AlInPSb in Cc, monoclinic
functional: SCAN
remark: doubtful: it includes the strain energy of another functional's geometry
energy of formation: -0.3 eV/atom

SrAl2S2Se2 in Cccm
functional: DFT-PBEsol
hole mass (harmonic mean over directions): 0.744 m_e
shear modulus (Hill average): 22.75 GPa
Young's modulus (Hill average): 56.70 GPa
highest zone-centre vibration of the computed cell: 473.5 cm⁻¹
Poisson's ratio (Hill average): 0.246
longitudinal speed of sound in a polycrystal: 4.379 km/s

AlGa$_3$Ti$_{12}$ in P4/mmm, tetragonal
functional: DFT-r2SCAN
plasma frequency: 2.78 eV
rms Fermi velocity: 2.35 ×10⁵ m/s
resistivity times mean free path: 16.0 ×10⁻¹⁶ Ω m²
lowest plasma frequency: 2.67 eV
highest plasma frequency: 2.98 eV
resistivity times mean free path along best axis: 14.4 ×10⁻¹⁶ Ω m²

amorphous Co$_{0.64}$Ta$_{0.2}$Hf$_{0.16}$
functional: DFT-r2SCAN
remark: a learned potential made the glass
density: 12.4 g/cm³

AgIrO$_3$ in P-1, triclinic
functional: DFT-r2SCAN
states at the Fermi level: 0.25 per eV per atom

BBaCaFO$_3$ in Cm, monoclinic
functional: DFT-r2SCAN
gap slope with pressure: 48.8 meV/GPa
calculated gap slope with log volume: -3.79 eV
calculated least direct gap slope with log volume: -4.15 eV
hydrostatic bulk modulus: 77.7 GPa

MgZr2Rh in P4mm, +1% uniaxial strain along [110]
functional: DFT-PBEsol
lowest optical phonon at the zone centre (negative if imaginary): 125.8 cm⁻¹

Li2Al2Si3O10·2H2O in Fdd2
functional: DFT-r2SCAN
energy above hull: 16 meV/atom
cohesive energy: 5.45 eV/atom
density: 2.19 g/cm³

Hg$_3$Zr in Pm-3m, cubic
functional: DFT-r2SCAN
unscreened plasma energy of free electrons: 4.77 eV
lowest plasmon: 11.82 eV
sunlight absorbed by an opaque piece: 42 %
daylight through a 10 nm film: 18 %
mean interband ε2 from 800 to 2500 nm: 24

Ga2GeSe5 in Cmcm
functional: SevenNet-l3i5 (machine-learned potential)
remark: without LO-TO splitting
top optical phonon: 266 cm-1

Co3InN in Pm-3m
functional: DFT-r2SCAN
net moment: 0.7 μB/atom

RbBaF6 in Pm-3
functional: r2SCAN shifted to the HSE06 gap
refractive index at long wavelengths: 1.57
electronic permittivity: 2.48
refractive index at 589 nm: 1.61
Abbe number: 23
onset of direct absorption at 1 per μm: 4.45 eV
calculated onset above band gap: 0.04 eV

double half-Heusler FeNiSb$_2$Ti$_2$ in I-42d, tetragonal
functional: DFT-r2SCAN
mean electron mass: 1.30 m_e

HfTe$_2$ in P-3m1, trigonal
functional: vdW-DF-cx
density: 8.29 g/cm³
energy above competing phases: -81 meV/atom
states at Fermi level: 0.30 per eV per atom

trigonal I$_3$Sb, Te substitutional on I (Te$_{I}$)
functional: r2SCAN+rVV10 with HSE06 band edges
remark: further charges may be stable
unpaired electrons (charge +3): 0.00
unpaired electrons (charge 0): 1
unpaired electrons (charge -1): 0.00

BiCaLi in P-62m, hexagonal
functional: r2SCAN+rVV10
electrons per atom (filled shells, Bi 6s): 1.8
band centre from the valence band top (filled shells, Bi 6s): -10.29 eV
electrons per atom (filled shells, Bi 6p): 4.9
band centre from the valence band top (filled shells, Bi 6p): -1.73 eV

BaCuP in P6$_3$/mmc, hexagonal
functional: DFT-r2SCAN
bulk over shear modulus: 1.56
longitudinal sound speed: 4.62 km/s
transverse sound speed: 2.71 km/s
mean sound speed: 3.01 km/s
Debye temperature: 314 K
minimum lattice thermal conductivity: 0.69 W/(m K)

BeTi in Pm-3m, cubic, conduction electrons
functional: r2SCAN+SOC
remark: The undoped crystal's own electrons and holes change the coefficient by 10 μV/K or more up to 10²¹ per cm³ at 300 K, up to 10²¹ at 600 K and up to 10²¹ at 900 K, and the second set's often at heavier doping and lower temperature too. Those values, of which some even have their sign reversed, hang on the overlap, and on giving electrons and holes the same relaxation time. HSE06 gives these bands no gap
Seebeck coefficient at 300 K (doping 1e+18 per cm³): 24 μV/K
Seebeck coefficient at 300 K (doping 1e+19 per cm³): 24 μV/K
Seebeck coefficient at 300 K (doping 1e+20 per cm³): 24 μV/K
Seebeck coefficient at 300 K (doping 1e+21 per cm³): 20 μV/K

AgCuTl2Te4 in I-4
functional: DFT-PBEsol
lowest optical phonon at the zone centre (negative if imaginary): 32.99 cm⁻¹
mean lattice thermal conductivity at 300 K: 2.838 W/(m K)
lattice thermal conductivity across the c axis at 300 K: 2.846 W/(m K)
lattice thermal conductivity along the c axis at 300 K: 2.823 W/(m K)
mean lattice thermal conductivity at 300 K with a single isotope of each element: 2.850 W/(m K)

R-3 YI$_3$(0001)/Pmn2$_1$ Ag$_3$AsS$_4$(010)
functional: r2SCAN+rVV10
work of separation: 0.210 J/m²
shortest distance across: 3.63 Å
interface dipole: -0.216 eV

Sc3GaO6 in R-3, holes
functional: r2SCAN+SOC
Seebeck coefficient at 900 K (doping 1e+18 per cm³): 856 μV/K
Seebeck coefficient at 900 K (doping 1e+19 per cm³): 657 μV/K
Seebeck coefficient at 900 K (doping 1e+20 per cm³): 459 μV/K
Seebeck coefficient at 900 K (doping 1e+21 per cm³): 262 μV/K

Au$_5$RhZn$_8$ in I-4, tetragonal
functional: DFT-r2SCAN
interband ε2 (3 eV): 8.1
interband ε2 (5 eV): 4.3

NbSSe$_3$W in P3m1, trigonal
functional: HSE06+D3(BJ)
volume: 19 Å³/atom

AgS$_2$Sc in R3m, rhombohedral
functional: DFT-r2SCAN
shear modulus: 22.1 GPa
Young's modulus: 60.2 GPa
Poisson ratio: 0.36
density: 4.32 g/cm³
hydrostatic bulk modulus: 72.0 GPa
universal anisotropy index: 2.7